Simulation summary

In0.125Ga0.875N/Al0.875Ga0.125N on GaN(0001) / HSE06 + spin-orbit coupling (remark: this method failed a lab check: barrier for holes) / VBO (first layer relative to the second layer): 0.633 eV
MgZnO (Mg fraction 0.125)–CdZnO (Cd fraction 0.0625) heterointerface, strained to GaN (10−10) / HSE06 + spin-orbit coupling (remark: this method failed a lab check: barrier for holes) / VBO (first layer relative to the second layer): -0.147 eV
SrZr0.5Sn0.5O3–Ba0.5Ca0.5Hf0.75Ge0.25O3 heterointerface, strained to LaInO3 (001) / a dielectric-dependent hybrid + spin-orbit coupling / VBO (first layer relative to the second layer): -0.180 eV / theoretical Eg(first layer): 6.471 eV / theoretical Eg(second layer): 5.777 eV
Cd0.6875Mg0.3125S/Ge0.90625Sn0.09375 on Ge0.90625Sn0.09375(110) / HSE06 + spin-orbit coupling / VBO (first layer relative to the second layer): -2.324 eV / theoretical Eg(first layer): 2.701 eV / theoretical Eg(second layer): 0.363 eV
InAsP (P fraction 0.9375)–Cd0.875Mg0.125S0.8125Te0.1875 heterointerface, strained to MgSe (110) / HSE06 + spin-orbit coupling / VBO (first layer relative to the second layer): 0.581 eV / theoretical Eg(first layer): 1.226 eV / theoretical Eg(second layer): 1.791 eV
NaTaO3–Na0.5Ag0.5NbO3 heterointerface, strained to SrTiO3 (001) / a dielectric-dependent hybrid + spin-orbit coupling / VBO (first layer relative to the second layer): -1.03 eV / theoretical Eg(first layer): 4.45 eV / theoretical Eg(second layer): 2.49 eV
AlN–GaN heterointerface, strained to Al0.625Ga0.375N (0001) / HSE06 + spin-orbit coupling (remark: this method failed a lab check: barrier for holes) / VBO (first layer relative to the second layer): -0.740 eV; vs measured: the interface of AlN with GaN (wurtzite): valence band offset 0.7 eV (in size)
InAlN (In fraction 0.375)–InGaN (In fraction 0.1875) heterointerface, strained to In0.1875Ga0.8125N (10−10) / HSE06 + spin-orbit coupling (remark: this method failed a lab check: barrier for holes) / VBO (first layer relative to the second layer): -0.223 eV
SrZr0.75Ti0.25O3–KTaO3 heterointerface, strained to BaTiO3 (001) / a dielectric-dependent hybrid + spin-orbit coupling / VBO (first layer relative to the second layer): -0.045 eV / theoretical Eg(first layer): 4.860 eV / theoretical Eg(second layer): 3.768 eV
Ge–Si0.4375Ge0.46875Sn0.09375 heterointerface, strained to Ge (001) / HSE06 + spin-orbit coupling / VBO (first layer relative to the second layer): 0.243 eV / theoretical Eg(first layer): 0.716 eV / theoretical Eg(second layer): 0.820 eV
β-(Al0.25Ga0.75)2O3–β-Al0.25In0.5Ga1.25O3 heterointerface, strained to β-Ga2O3 (010) / a dielectric-dependent hybrid + spin-orbit coupling (remark: this method failed a lab check: barrier for holes) / VBO (first layer relative to the second layer): -0.081 eV
K0.5Na0.5TaO3/Ba0.5Ca0.5Zr0.25Ti0.75O3 on K0.5Na0.5TaO3(001) / a dielectric-dependent hybrid + spin-orbit coupling / VBO (first layer relative to the second layer): -0.222 eV / theoretical Eg(first layer): 3.946 eV / theoretical Eg(second layer): 3.625 eV
LaSc0.5In0.5O3–BaSnO3 heterointerface, strained to Ba0.5Pb0.5ZrO3 (001) / a dielectric-dependent hybrid + spin-orbit coupling / VBO (first layer relative to the second layer): 0.446 eV / theoretical Eg(first layer): 6.175 eV / theoretical Eg(second layer): 2.824 eV
β-Ga2O3–β-(Al0.625Ga0.375)2O3 heterointerface, strained to β-(Al0.625Ga0.375)2O3 (010) / a dielectric-dependent hybrid + spin-orbit coupling (remark: this method failed a lab check: barrier for holes) / VBO (first layer relative to the second layer): 0.065 eV
β-Al0.25In0.25Ga1.5O3–β-(In0.125Ga0.875)2O3 heterointerface, strained to β-(In0.125Ga0.875)2O3 (−201) / a dielectric-dependent hybrid + spin-orbit coupling (remark: this method failed a lab check: barrier for holes) / VBO (first layer relative to the second layer): 0.020 eV
β-Al1.5In0.25Ga0.25O3–β-(Al0.625Ga0.375)2O3 heterointerface, strained to β-(Al0.625Ga0.375)2O3 (010) / a dielectric-dependent hybrid + spin-orbit coupling (remark: this method failed a lab check: barrier for holes) / VBO (first layer relative to the second layer): -0.123 eV
SrTiO3–KNbO3 heterointerface, strained to KNbO3 (001) / a dielectric-dependent hybrid + spin-orbit coupling / VBO (first layer relative to the second layer): 0.169 eV / theoretical Eg(first layer): 3.355 eV / theoretical Eg(second layer): 2.889 eV
PbZr0.25Ge0.75O3–PbTiO3 heterointerface, strained to GdScO3 (001) / a dielectric-dependent hybrid + spin-orbit coupling / VBO (first layer relative to the second layer): -0.342 eV / theoretical Eg(first layer): 3.133 eV / theoretical Eg(second layer): 2.424 eV
KNb0.25Sb0.75O3/K0.5Ag0.5NbO3 on KNb0.25Sb0.75O3(001) / a dielectric-dependent hybrid + spin-orbit coupling / VBO (first layer relative to the second layer): -0.700 eV / theoretical Eg(first layer): 3.201 eV / theoretical Eg(second layer): 2.712 eV
KSbO3–NaTaO3 heterointerface, strained to SrTiO3 (001) / a dielectric-dependent hybrid + spin-orbit coupling / VBO (first layer relative to the second layer): -0.138 eV / theoretical Eg(first layer): 1.436 eV / theoretical Eg(second layer): 4.452 eV
Ge–AlAs heterointerface, strained to GaAs (110) / HSE06 + spin-orbit coupling / VBO (first layer relative to the second layer): 1.26 eV / theoretical Eg(first layer): 0.711 eV / theoretical Eg(second layer): 1.97 eV; vs measured: the interface of Ge with AlAs: valence band offset 0.93 eV (Ge's edge is the higher, 300 K)